DFT results

## olivine-type CaYGaO4
r2SCAN+U, scaled to measurement results
E_em(Mn²⁺) from r²SCAN+U: 1.78 eV

## Sc6SiP2Te3 (C2/m)
r2SCAN meta-GGA results
elastic stiffness constant C46: -6.2 GPa

## brenkite (Ca2(CO3)F2)
r2SCAN meta-GGA results
C 2p PDOS per atom integrated over occupied states: 1.4
band center ε_2p − E_VBM of occupied C states: -5.71 eV
O 2p PDOS per atom integrated over occupied states: 4.9
band center ε_2p − E_VBM of occupied O states: -2.77 eV
F 2p PDOS per atom integrated over occupied states: 5.8
band center ε_2p − E_VBM of occupied F states: -2.82 eV

## MnNi5 (Cmmm)
GGA-PBEsol results
remark: without LO-TO splitting
highest Γ-point phonon frequency: 292 cm-1

## Cu2AgZn (P4/mmm)
RPA@r2SCAN results
formation energy per atom: -0.02 eV/atom

## Sn4S3Te (C2/m), on the lattice of Ge4S3Te
r2SCAN meta-GGA results
calculated bandgap energy: 0.00 eV

## Ba2NiSn6 (P-3m1)
r2SCAN meta-GGA results
real permittivity ε′ at 633 nm: 0.01
optical dielectric constant (imaginary part, 633 nm): 20

## SnGe6Si9 (Pm), phosphorus at the silicon position (site 1 of 9), 1 in 18
SevenNet-0 (machine-learned potential) results
substitution energy: -0.16 eV

## NaBeAs (P4/nmm)
GGA-PBEsol results
softest optical mode frequency at q = 0 (negative if unstable): 101.6 cm-1
average electronic part of the relative permittivity: 8.496
direction-averaged lattice contribution to the thermal conductivity at 300 K: 8.415 W/(m·K)
in-plane (⊥ c) lattice thermal conductivity at 300 K: 10.79 W/(m·K)
Tr(κ_L)/3 at 300 K with zero isotopic mass variance: 8.415 W/(m·K)
polarization-averaged long-wavelength refractive index: 2.915

## CdSnSbP (I2_12_12_1), valence-band holes
HSE06 + SOC results
peak thermoelectric power factor per relaxation time at 300 K: 4.7 ×10¹⁰ W/(m K² s)
peak thermoelectric power factor per relaxation time at 600 K: 18 ×10¹⁰ W/(m K² s)
peak thermoelectric power factor per relaxation time at 900 K: 39 ×10¹⁰ W/(m K² s)

## MgAl2O4 spinel (Fd-3m), neutral O vacancy
HSE06 hybrid DFT results
ΔM_tot per vacancy: 0.00 Bohr magnetons

## C13H9ClO2 (P-1)
r2SCAN+rVV10 results
elastic stiffness constant C24: 2.8 GPa
elastic stiffness constant C25: 2.3 GPa
elastic stiffness constant C26: 0.9 GPa
elastic stiffness constant C34: -0.3 GPa
elastic stiffness constant C35: -1.7 GPa
elastic stiffness constant C36: -0.3 GPa